Simulation summary

| crystal | space group | functional | remark | result |
|---|---|---|---|---|
| TbRu2B2 | I4/mmm | HSE12 | another spin order may be lower | total magnetic moment 6.10 μB per formula unit |
| CrZr6Cl12 | R-3 | r2SCAN+rVV10 | - | net magnetic moment 0.00 μB per formula unit |
| LiLa2NbO6 | P2_1/c | PBE | - | magnetic moment 0.00 μB/formula unit |
| MnRuZn4 | P4/mmm | r2SCAN | doubtful: it relaxed to a cell whose proportions differ from the given one's by over 8%; another spin order may be lower | magnetic moment 4.20 μB per formula unit |
| Y2W3O12 | Pba2 | r2SCAN | - | total magnetic moment 0.00 μB per formula unit |
| CsAu | F-43m | r2SCAN | - | total spin moment 0.00 μB per formula unit |
| Cr2SSe2 | R-3m | r2SCAN+rVV10 | another spin order may be lower | net magnetic moment 6.0 μB per formula unit |
| ZrTi2S6 | C2/m | r2SCAN+rVV10 | - | magnetic moment 0.00 μB per formula unit |